Calculated properties

We ran vdW-DF-C09 on monoclinic HgCdSb4S8 (space group C2/m) and found that its formation enthalpy is -0.49 eV per atom.

When rhombohedral Al4In3P4Sb3 (space group R3m) is calculated with r²SCAN, the formation enthalpy is -0.32 eV per atom.

We ran r²SCAN on Gd2Fe3Ni7 (space group Cmmm) and found that its formation enthalpy is -0.21 eV per atom.

We ran r²SCAN on Yb3ScO6 (space group R-3) and found that its formation enthalpy is -3.55 eV per atom.

When tetragonal Sn2GaFe5 (space group P4/mmm) is calculated with r²SCAN (remark: doubtful), the formation enthalpy is 0.20 eV per atom.

When calcite-type AlBO3 (space group R-3c) is calculated with r2SCAN+rVV10, the formation enthalpy is -3.01 eV per atom.

When orthorhombic MoNbHf4N6 (space group Amm2) is calculated with PET-OMat-S (machine-learned potential), the formation enthalpy is -1.42 eV per atom.

When orthorhombic FeIr2Nb (space group Cmcm) is calculated with PBEsol, the formation enthalpy is -0.45 eV per atom.

We ran r²SCAN on tetragonal MgCaSr5 (space group P4/mmm) and found that its formation enthalpy is 0.07 eV per atom.

We ran r2SCAN+rVV10 on monoclinic AlN2H6Br3 (space group C2/m) and found that its formation enthalpy is -0.80 eV per atom.

When tetragonal MoCrTi2 (space group P4/mmm) is calculated with HSE06 (remark: doubtful: it includes the strain energy of another functional's geometry), the formation enthalpy is 0.04 eV per atom.

When Fe4N3 (space group I4/mmm) is calculated with r²SCAN (remark: doubtful: it includes the strain energy of another functional's geometry), the formation enthalpy is 0.09 eV per atom.